{"compound": "Fe2PdPt", "space_group": "Cmmm", "method": "DFT (r2SCAN)", "elastic constant (C11) [GPa]": 349, "elastic constant (C12) [GPa]": 154, "elastic constant (C13) [GPa]": 88.9, "elastic constant (C22) [GPa]": 296, "elastic constant (C23) [GPa]": 154, "elastic constant (C33) [GPa]": 354}
{"compound": "AlW", "system": "(001)-oriented slab, approx. thickness: 12 Å, orientation: {100} (parent cubic basis)", "method": "DFT (PBEsol)", "lattice constant a [Å]": 3.239, "mean distance to the nearest neighbour [Å]": 2.689, "height between the outermost atoms [Å]": 9.977}